Simulation summary

Formula & Space group & Theory & Result \\
\hline
Sr3PbSe2S2 & I4/mmm & HSE06 & unit cell volume 461.9 Å³; number of formula units Z 2 \\
Lu$_3$Ni$_2$Cd$_2$Ga$_4$ & No. 59 & PBE & unit cell volume (Z = 2) 414.7 Å³ \\